First-principles data

Task: estimate the r²SCAN+rVV10 result for CsK2O in P-1, no. 2.
Answer: cohesive energy 2.26 eV/atom and density 2.18 g/cm³

Q: What does r²SCAN+rVV10 give for (NH3OH)Cl in P21/c, no. 14?
A: The nearest neighbours (H–O) is 1.00 Å, the nearest neighbours (N–H) is 1.04 Å and the nearest neighbours (H–Cl) is 2.04 Å.

Task: estimate the r²SCAN result for TaRu3Al2 in P4/mmm.
Answer: permittivity at 633 nm (ε1) 16 and permittivity at 633 nm (ε2) 18

Task: estimate the r²SCAN result for CsRb2NpF8 in I-4m2, no. 119.
Answer: energy above hull 6 meV/atom, cohesive energy 4.51 eV/atom, density 4.76 g/cm³ and formation energy with spin-orbit coupling -3.393 eV/atom

Q: What does r²SCAN give for Al2O3 in Pna21, no. 33?
A: The elastic constant (C44) is 113 GPa, the elastic constant (C55) is 90.7 GPa and the elastic constant (C66) is 141 GPa.

Task: estimate the r²SCAN with HSE06 band edges result for O-site F in wolframite-type GaTaO4 in P2/c, no. 13 (4g site at (0.23, 0.11, 0.92)).
Answer: transition level above valence band (+1/0) 4.32 eV and transition level below conduction band (+1/0) 0.82 eV

Q: What does r²SCAN+rVV10 give for the KPb2Br5(101) surface in I4/mcm, no. 140 (terminated by a half-occupied layer of Br, with Br and Pb beneath, from the bulk band edges)?
A: The surface ionization energy is 6.74 eV.

Q: What does HSE06+BSE give for Ta2O5 in C2/m, no. 12 (biaxially strained by -1.5% in the (010) plane)?
A: The binding energy of the lowest direct exciton is 0.735 eV, the energy of the lowest bright exciton is 4.129 eV and the refractive index at 589 nm with excitons is 2.076.
When unstrained Ta2O5 (phase not stated) is measured, the refractive index is 2.24 (single crystal, at 514.5 nm).

Q: What does rSCAN give for SnSiGe2 in R3m (at 0.5 GPa)?
A: The density of states within about 0.2 eV of the Fermi level is 0.022 states/eV per atom.

Task: estimate the r²SCAN+U result for CsCrF4 in P-62m.
Answer: bulk over shear modulus 1.68, longitudinal sound speed 3.94 km/s, transverse sound speed 2.27 km/s, mean sound speed 2.53 km/s, Debye temperature 291 K and minimum lattice thermal conductivity 0.71 W/(m K)

Q: What does r²SCAN give for Hf2CoCu in Fm-3m, no. 225?
A: The sizes of spin moments (with spin-orbit coupling, Hf) is 0.23 μB, the sizes of spin moments (with spin-orbit coupling, Co) is 1.49 μB and the net spin moment (with spin-orbit coupling) is 0.46 μB per formula unit.

Task: estimate the HISS result for La2Zn2GeSn in P-6m2.
Answer: density of states within about 0.2 eV of the Fermi level 0.501 states/eV per atom